First-principles data

| crystal | symmetry | system | theory | result |
|---|---|---|---|---|
| ordered Cd0.25Hg0.25Zn0.5Se | P3m1, #156 | - | Stillinger-Weber (force field) | min. optical phonon freq. at Γ (imag. as negative) 41.20 cm-1 |
| CsThS2F | P21/m, #11 | (1 0 0)-oriented surface, d_slab = 7.9 Å | HSE | calculated direct band gap 4.160 eV |